DFT results

r2SCAN predicts that tetragonal CaNiBN [P4/nmm] has a phonon-limited resistivity at room temperature along the most conductive direction (r2SCAN) of 33.10 μΩ·cm, a ratio of the largest to the smallest principal resistivity calculated with r2SCAN of 12.58, an electrical resistivity due to phonon scattering at 77 K, calculated with Ziman's formula and the r2SCAN functional of 3.44 μΩ·cm, a phonon-limited temperature coefficient of resistivity α (300 K) of 0.47 % per K, a Drude mean free time of electrons at room temperature from the r2SCAN functional of 17.6 fs and an unscreened plasma frequency ωp from the r²SCAN functional of 2.41 eV.

r²SCAN+rVV10 predicts that trigonal BeAlF5 [P321] has a cell volume per atom of 11.7 Å^3/atom.

r2SCAN predicts that YZrS2 [R-3m] has a mass density of 5.24 g/cm³, an energy above the convex hull of competing phases of 152 meV/atom and a DOS at the Fermi level of 0.46 per eV per atom.

r2SCAN gives orthorhombic CsHg2 [Imma] an unscreened plasma frequency ωp from the r²SCAN functional of 2.72 eV, an electrical resistivity due to phonon scattering at 77 K, calculated with Ziman's formula and the r2SCAN functional of 20.66 μΩ·cm, a phonon-limited temperature coefficient of resistivity α (r2SCAN, 300 K) of 0.34 % per K, a Drude mean free time of electrons at room temperature from the r2SCAN functional of 7.9 fs, an electrical resistivity anisotropy ratio (max/min) of 1.48 and a phonon contribution to the resistivity at room temperature along the best-conducting axis of 71.02 μΩ·cm.

a learned potential, in random cells that it relaxed and DFT didn't predicts that triclinic Al3V(OH)12 [P1] (pair: Al V) has a MLIP ordering energy (MLIP-relaxed cells, no DFT relaxation) of 0.0 meV/atom.

r2SCAN gives monoclinic InAlCm2O6 [P2_1/c] a maximum local magnetic moment of 6.38 μ_B, a spontaneous magnetization of 0.00 T and an energy gain of the FM state over the most stable alternative spin configuration of -10.6 meV per magnetic atom.

r²SCAN, for one domain at 0 K predicts that tetragonal Ce3GeO8 [I-42m] has an abs(d33) of 0.0 pC/N.

PBEsol gives L10 AuCu [P4/mmm] a basal-plane resistivity scaling figure of merit (ρ0λ) of 7.734 10⁻¹⁶ Ω m² and a ρλ figure of merit for c-axis transport of 8.685 10⁻¹⁶ Ω m².

r2SCAN predicts that tetragonal PtB [P4/nmm] has a formation energy of -0.14 eV atom⁻¹.

r²SCAN+rVV10 predicts that orthorhombic BaIn2Te4 [Cccm] has a mass density of 5.51 g/cm³, an energy above the convex hull of competing phases of -57 meV/atom and an atomisation energy per atom of 3.46 eV atom⁻¹.

r2SCAN gives SnNbS2 [P63/mmc] a magnetic moment of 0.00 μ_B/atom.

PBEsol gives orthorhombic Co2ZrSi2 [Fmmm] a transverse elastic wave velocity in the polycrystal of 4.199 km/s and a Debye characteristic temperature from elastic data of 588.2 K.

PW91 gives tetragonal ordered Sn0.25Si0.75 [P-4m2] (-2.4% [100] uniaxial strain) a cell volume per atom of 23.5 Å^3/atom.

PET-OMat-S (machine-learned potential) gives layered LiRhO2 [R-3m] a softest optical mode frequency at q = 0 (negative if unstable) of 145.4 cm⁻¹.

r2SCAN gives tetragonal BaLaCuO4 [I4mm] a mass density of 6.83 g/cm³ and an atomisation energy per atom of 5.46 eV atom⁻¹.

r²SCAN+rVV10 gives tetragonal LuAgSe2 [I4_1md] a formation energy of -1.32 eV atom⁻¹.

r2SCAN predicts that hexagonal PI3 [P6_3] has an optical permittivity ε_opt of 5.18.

Boltzmann equation in r²SCAN predicts that CuPN2 [I-42d] has a r2SCAN BTE lattice thermal conductivity at room temperature, averaged over x, y and z of 14.43 W/mK.

vdW-DF-cx predicts that rhombohedral Li2HCl3 [R-3m] has a magnetic moment of 0.00 μ_B/atom.

PBEsol predicts that trigonal TiAgIn2 [P3m1] has a softest optical mode frequency at q = 0 (negative if unstable) of 25.70 cm⁻¹.

HSE06 predicts that spinel HgAl2S4 has a calculated band gap of 2.41 eV.

r2SCAN predicts that Ca2ZnMoN4 [I-4] has a calculated Kane energy EP of the lowest direct interband transition of 1.58 eV.

r²SCAN+rVV10 gives RbScBrCl2 [Cmcm] a spectral width of the transparent region above the lowest plasmon frequency of 3.79 eV, an energy width of the hyperbolic regime of 1.44 eV, a chroma C* of 13, a color coordinate L* of 31, a color coordinate a* of 13 and a colour coordinate b* of 2.

r2SCAN predicts that tetragonal CrZrF6 [I4/mmm] has a maximum local magnetic moment of 3.14 μ_B, a spontaneous magnetization of 0.00 T and an energy gain of the FM state over the most stable alternative spin configuration of -1 meV per magnetic atom.